Simulation summary

CsCl-type InLa [Pm-3m, No. 221] (species: O2) was studied in r2SCAN, where its −ΔE_rxn for O2 uptake equals 11.66 eV per molecule and its first-step O2 uptake by mass equals 3.8 %.

Within r2SCAN+rVV10, Sn2TlRbSe6 [P1, No. 1] is found to have a formation energy per atom of -0.58 eV per atom.

Within r2SCAN+rVV10, AlNaSiO4 [Pca21, No. 29] is found to have a static k value of 5.3. In experiments on AlNaSiO4 (nepheline, P63), the static permittivity is 6.82 (natural mineral).

Within LDA, AlBNSb [R3m, No. 160] is found to have a Debye temperature from elastic constants of 471.4 K.

Within PBEsol, InI [Cmcm, No. 63] is found to have an electron effective mass of 0.19 m_e.

Within PBEsol, for the best-conducting or the mean polarisation, PdSb2 [Fm-3m, No. 225] (wavelength: 633, thickness: 10) is found to have a lowest plasmon energy (best-conducting or mean polarization) of 16.50 eV.

Within r2SCAN+rVV10, MnNi2O6 [P-31m, No. 162] is found to have a bulk modulus B0 of 81 GPa.

Within PBE, Pt2TiY [Fm-3m, No. 225] is found to have a density of 11.66 g/cm^3, an energy relative to competing phases of 243 meV/atom, an E_coh per atom of 5.99 eV per atom and an electronic density of states at the Fermi level N(EF) of 1.11 per eV per atom.